DFT results

[r2SCAN] MgAlGaSnAs4 (space group I-4): volume of the conventional unit cell = 401.3 Å³, number of atoms in the cell = 16, volume per atom = 25.08 Å³
[MACE-MPA-0 (machine-learned potential)] orthorhombic ZnSrAsI (space group Pmm2, no. 25) (remark: doubtful: it relaxed to a cell whose proportions differ from the given one's by over 8%): volume of the conventional unit cell = 158.7 Å³, number of formula units Z = 1, volume per atom = 39.67 Å³
[r2SCAN+rVV10] orthorhombic ScCuBaS3 (space group Cmcm, no. 63): cell volume V = 505.9 Å³, number of atoms in the cell = 24, volume per atom = 21.08 Å³
[SCAN] orthorhombic WTe2 (space group Pmn2_1, no. 31): volume of the unit cell (Z = 4) = 324.2 Å³
[r2SCAN] PbGeO4 (space group Pnc2): unit cell volume (12 atoms) = 137.1 Å³
[PBE] tetragonal CuLaSbO (space group P4/nmm, no. 129): unit cell volume (Z = 2) = 166.9 Å³
[r2SCAN+rVV10] monoclinic V2PdCa2O8 (space group P2_1/c, no. 14): cell volume = 363.7 Å³, number of atoms in the cell = 26
[PBEsol] tetragonal ScAsO4 (space group I4_1/a, no. 88): unit cell volume (Z = 4) = 247.2 Å³
[HSE06] tetragonal AlW4Ti5 (space group P4/mmm, no. 123): cell volume V (10 atoms) = 159.5 Å³
[r2SCAN] orthorhombic CuRh4Hf3 (space group Pmmm, no. 47): cell volume V (Z = 1) = 127.7 Å³
[MACE-MPA-0 (machine-learned potential)] α-Sn: cell volume V = 286.4 Å³, number of atoms in the cell = 8
[SevenNet-l3i5 (machine-learned potential)] cubic NbScSr2O6 (space group Fm-3m, no. 225): unit-cell volume (Z = 4) = 549.5 Å³, volume per atom = 13.74 Å³
[SCAN+rVV10] monoclinic Al2In2PAs3 (space group Cm, no. 8): cell volume = 392.1 Å³, number of formula units Z = 2
[HSEsol] tetragonal Ru2YP2 (space group I4/mmm, no. 139): volume of the conventional unit cell = 150.3 Å³, number of formula units Z = 2, volume per atom = 15.03 Å³
[r2SCAN+D3(BJ)] monoclinic Bi2Sb2SSeTe4 (space group Cm, no. 8): cell volume V = 624.6 Å³, number of formula units Z = 2
[r2SCAN+U] triclinic Zr2NiO5 (space group P-1, no. 2): cell volume (64 atoms) = 716.8 Å³, volume per atom = 11.20 Å³
[PET-MAD-S 1.6 (machine-learned potential)] orthorhombic In3PAs2 (space group Cmc2_1, no. 36): cell volume = 659.7 Å³, number of formula units Z = 4, volume per atom = 27.49 Å³
[r2SCAN+rVV10] Co2Al2S5 (space group Pc): cell volume (Z = 4) = 678.2 Å³
[r2SCAN] orthorhombic Ba2OS (space group Pnma, no. 62): unit-cell volume = 441.6 Å³, number of atoms in the cell = 16, volume per atom = 27.60 Å³
[r2SCAN+SOC] Hf4W (space group I4/m): volume of the unit cell (10 atoms) = 209.0 Å³
[MACE-MPA-0 (machine-learned potential)] tetragonal GaCd2AgSe4 (space group I-42m, no. 121): conventional cell volume (16 atoms) = 448.4 Å³
[revTPSS] CdO (space group R3m): cell volume V (hexagonal axes, Z = 9) = 300.7 Å³
[r2SCAN] rhombohedral ZrSc4N4 (space group R-3m, no. 166): volume of the conventional unit cell (hexagonal axes) = 352.9 Å³, number of atoms in the cell = 27, volume per atom = 13.07 Å³
[rVV10] tetragonal Hf2CS2 (space group I4/mmm, no. 139): cell volume (10 atoms) = 207.3 Å³, volume per atom = 20.73 Å³